Calculated properties

Cu1 O1 Si1 in C222, #21 by r²SCAN → volumetric mass density 4.35 g cm⁻³, energy above the lowest-energy combination of other phases 109 meV per atom, cohesive energy Ec 5.24 eV/atom, total density of states (TDOS) at EF 0.17 per eV per atom
Ta0.73Ti0.19Zr0.08O2.365 glass by r²SCAN+rVV10 (remark: a learned potential made the glass) → gravimetric density 6.874 g cm⁻³, E-modulus 93.460 GPa, average cation CN 5.722, avg. bond length 1.971 Å, energy of formation ΔEf -3.111 eV/atom
BaFeAsO in P4/nmm by r²SCAN → volumetric mass density 5.23 g cm⁻³
Ag2 Sn2 Te3 in R-3m, #166 by r²SCAN+rVV10 → volumetric mass density 6.96 g cm⁻³, energy above the lowest-energy combination of other phases 23 meV per atom, cohesive energy Ec 3.12 eV/atom
La0.58Ba0.42O1.29 glass by r²SCAN+rVV10 (remark: a learned potential made the glass) → specific mass 5.74 g cm⁻³
Fe0.89Hf0.11 glass by r²SCAN (remark: a learned potential made the glass; some cells are partly ordered) → specific mass 8.84 g cm⁻³
As1 Rh1 Th1 in F-43m, #216 by r²SCAN → volumetric mass density 9.932 g cm⁻³, mean nearest-neighbour distance 2.813 Å, unit-cell parameter a 6.496 Å, mean bond length between the As site and its 4 nearest neighbours 2.813 Å
Sr2Ag5Ga5 in Pmmm by r²SCAN → volumetric mass density 7.25 g cm⁻³, energy above the lowest-energy combination of other phases 51 meV per atom, cohesive energy Ec 2.96 eV/atom, total density of states (TDOS) at EF 0.35 per eV per atom
Au1 Ca3 Ga2 in Cmmm, #65 by r²SCAN (remark: elastically unstable) → volumetric mass density 5.26 g cm⁻³
Cu1 O1 Sc1 Te1 in P4/nmm, #129 by r²SCAN → volumetric mass density 6.200 g cm⁻³, mean nearest-neighbour distance 2.389 Å, unit-cell parameter a 3.801 Å, c 9.347 Å, mean bond length between the Sc site and its 4 nearest neighbours 2.128 Å
ordered ZrSn0.125Ge0.875O4 in I-4, #82 by HSE → volumetric mass density 6.14 g cm⁻³, energy above the lowest-energy combination of other phases 17 meV per atom
SrDy2O4 in Pnma by r²SCAN+rVV10 → volumetric mass density 7.83 g cm⁻³, energy above the lowest-energy combination of other phases -20 meV per atom
Pm3 S4 in I-42d, #122 by r²SCAN+rVV10 → volumetric mass density 6.06 g cm⁻³, energy above the lowest-energy combination of other phases 31 meV per atom, total density of states (TDOS) at EF 0.48 per eV per atom
Ag2HgSiSe4 in Pmn21 by r²SCAN+rVV10 → volumetric mass density 6.24 g cm⁻³, energy above the lowest-energy combination of other phases 18 meV per atom, cohesive energy Ec 3.14 eV/atom
Ba1 Cu1 F6 in R-3m, #166 by r²SCAN → volumetric mass density 4.73 g cm⁻³
Ba1 Ge1 Mg1 in P4/nmm, #129 by r²SCAN → volumetric mass density 4.51 g cm⁻³, energy above the lowest-energy combination of other phases -102 meV per atom, cohesive energy Ec 3.19 eV/atom, total density of states (TDOS) at EF 0.08 per eV per atom [experiment: density 4.54 g/cm³ (anti-PbFCl type, directly measured density)]
Ca1 La5 in P4/mmm, #123 by r²SCAN → volumetric mass density 5.16 g cm⁻³
Ir1 Ni1 P1 in F-43m, #216 by r²SCAN → volumetric mass density 11.97 g cm⁻³, energy above the lowest-energy combination of other phases -21 meV per atom, cohesive energy Ec 5.57 eV/atom, total density of states (TDOS) at EF 0.50 per eV per atom
Ba2MgZn4Sn3 in P-4m2 by r²SCAN → volumetric mass density 6.03 g cm⁻³
Ge0.32As0.29Se0.39 glass by r²SCAN+rVV10 (remark: a learned potential made the glass) → specific mass 4.68 g cm⁻³
Bi2 Cu1 Fe1 O6 in R3, #146 by r²SCAN+U → volumetric mass density 8.70 g cm⁻³, energy above the lowest-energy combination of other phases 40 meV per atom
Ge0.18P0.07Te0.75 glass by r²SCAN+rVV10 (remark: a learned potential made the glass) → specific mass 5.36 g cm⁻³
Al4 As4 Ca1 Cd7 S8 in Cm, #8 by r²SCAN+rVV10 → volumetric mass density 4.50 g cm⁻³, energy above the lowest-energy combination of other phases 28 meV per atom, cohesive energy Ec 3.49 eV/atom
Nb2Co5NiAl4 in I4/mmm by r²SCAN → volumetric mass density 7.348 g cm⁻³, mean nearest-neighbour distance 2.468 Å, unit-cell parameter a 3.933 Å, c 18.91 Å, mean bond length between the Nb site and its 12 nearest neighbours 2.718 Å